With r2SCAN+rVV10, we obtain for glassy As20Sb6Se74 (at.%) (remark: a learned potential made the glass) a dens. of 4.451 g cm⁻³, a Young's modulus E of 12.2 GPa, a mean coordination number ⟨r⟩ of 2.29, an average nearest-neighbor bond length of 2.443 angstrom and a formation energy of -0.00488 eV per atom.
Calculations on I-42d ZnGeP2(110) on I-42d AgGaS2(110) with r2SCAN+rVV10 with HSE06 band edges (remark: this method missed its lab check) yield a valence-band edge of ZnGeP2 above that of AgGaS2 of 0.77 eV and a conduction-band edge of ZnGeP2 above that of AgGaS2 of 0.37 eV.
Calculations on wittichenite BiCu3S3 with r2SCAN+D4 yield an E_form of -0.3 eV per atom. Experiment gives BiCu3S3 (P212121) a formation enthalpy of -209.9 kJ/mol (298 K, EMF).
Calculations on Li3CeBi2 (space group P-3m1) (at 300 K) with DFT-r2SCAN yield a κL along a of 4.6 W m⁻¹ K⁻¹, a κ_lat (b axis) of 4.6 W m⁻¹ K⁻¹ and a κL,c of 4.0 W m⁻¹ K⁻¹.
Calculations on Ni7AlSi2 (space group No. 139) with DFT-r2SCAN yield a real part of the relative permittivity at 633 nm of -9.7 and an optical dielectric constant (imaginary part, 633 nm) of 18.
With DFT-r2SCAN, we obtain for K3Tl2AcO6 (space group No. 12) an average K Bader charge of 0.82 e, an average Tl Bader charge of 1.45 e, an average Ac Bader charge of 2.19 e and an average O Bader charge of -1.26 e.
With DFT-HSE06, we obtain for ordered Mg0.8Zn0.2Se (space group No. 160) (under 1.5 GPa) a calculated E_gap of 3.1 eV.
Calculations on the Zr/ZnSe(110) interface with DFT-r2SCAN yield an interfacial energy per unit area (γ_int) of -0.74 J/m2.
With DFT-r2SCAN, we obtain for TiPdPtCu (space group No. 216) a Cu 3d orbital occupancy per atom of 9.7 and an occupied Cu 3d band center relative to the Fermi level of -2.63 eV.
With DFT-r2SCAN, we obtain for Ca2BiNbO6 (space group No. 36) a most intense Raman peak of 834 1/cm, a percentage of the total Raman spectral area in the strongest line of 20, a scattering efficiency of the strongest Raman line of 150 ×10⁻⁹ per cm per sr, a Raman scattering efficiency dS/dΩ summed over all modes of 740 ×10⁻⁹ per cm per sr and an average ion-clamped dielectric constant of 3.80.
Calculations on ErMgSn (space group No. 139) with DFT-r2SCAN yield a critical temperature Tc (Coulomb pseudopotential μ* = 0.10, 4f moments excluded) of 0.00 K and a critical temperature Tc (Coulomb pseudopotential μ* = 0.16, 4f moments excluded) of 0.00 K.
With MVS, we obtain for MgLaAuP2 (space group No. 156) a directionally averaged hole effective mass (harmonic mean) of 0.353 mₑ.
With optB88-vdW, we obtain for NiAgAs (space group F-43m) a softest optical mode frequency at q = 0 (negative if unstable) of 139.1 1/cm.
Calculations on FeCo4 (space group I4/mmm) with DFT-r2SCAN yield an electric field gradient Vzz at Fe of 0.41 ×10²¹ V/m² and an EFG asymmetry parameter η at the Fe site of 0.00.
Calculations on holes in Cs2UO2Cl4 (space group C2/m) with r2SCAN with spin–orbit coupling (remark: The holes are so heavy that they may hop rather than move in bands, which the calculation assumes) yield a thermoelectric power at 900 K and a carrier density of 1e+18 cm⁻³ of 830 μV/K, a thermoelectric power at 900 K and a carrier density of 1e+19 cm⁻³ of 632 μV/K, a thermoelectric power at 900 K and a carrier density of 1e+20 cm⁻³ of 433 μV/K and a thermoelectric power at 900 K and a carrier density of 1e+21 cm⁻³ of 233 μV/K.
With HSE06+D3(BJ), we obtain for NaNCO (space group No. 63) a softest optical mode frequency at q = 0 (negative if unstable) of 97.17 1/cm.
With DFT-r2SCAN, we obtain for La3Ni2P2N3 (space group I4/mmm) an electric field gradient Vzz at Ni of -0.94 ×10²¹ V/m², an EFG asymmetry parameter η at the Ni site of 0.00, an abs(CQ) for Ni of 3.67 MHz, a highest NQR transition frequency for Ni of 1.83 MHz, an electric field gradient Vzz at P of 3.50 ×10²¹ V/m² and an EFG asymmetry parameter η at the P site of 0.00.
Calculations on NbNi2Zn (space group No. 123) with DFT-r2SCAN yield an imaginary part of the dielectric constant due to interband transitions at 3 eV of 14 and an imaginary part of the dielectric constant due to interband transitions at 5 eV of 10.
Calculations on SrCu2O2 (space group No. 141) (uniaxial strain ∥ [110]: +1.6%, transverse dimensions constant) with DFT (LDA) yield an energy difference ΔE with respect to the unstrained lattice of 1.218 meV atom⁻¹ and a uniaxial stress (+ tensile, − compressive) of 1.753 GPa.
Calculations on ScRu2P2(100) (space group No. 139) (7.9 Å thick film) with DFT-r2SCAN yield a density of states within about 0.2 eV of the Fermi energy of 0.489 states/eV per atom.
Calculations on Fe substituting for Ni in Rh2PtNi (space group P4/mmm) (1 in 8) with DFT-r2SCAN yield a density of states within about 0.4 eV of the Fermi energy of 1.106 states/eV per atom, a spin polarisation near the Fermi level of -30.88 %, a net spin magnetic moment per cell of 19.66 μB and a highest spin magnetic moment among all atomic sites of 3.394 μB.
With r2SCAN+rVV10, we obtain for C16H15N3O2S (space group No. 2) an E_above_hull of 256 meV atom⁻¹, a cohesion energy of 4.98 eV per atom and a crystallographic density Dx of 1.51 g cm⁻³.
With DFT-r2SCAN, we obtain for Sr4PtO6(10-11) (space group No. 167) (top layer O, then 2 Sr, from the bulk band edges) a surface ionization potential (IP) of 3.0 eV.
Calculations on Cu2Al3 (space group No. 164) with DFT-r2SCAN yield a G-modulus of 65.3 GPa, an elastic modulus of 165 GPa, a ν of 0.27, a crystallographic density Dx of 4.75 g cm⁻³, a B of 118 GPa and a universal anisotropic index of 1.1.